Simulation summary

Crystal & Space group & Theory & Young's modulus in HSE06 [GPa] & Shear modulus in HSE06 [GPa] & Bulk modulus [GPa] \\
\hline
NiO$_4$V & C2/m & DFT-HSE06 & 170 & 66 & 130.8 \\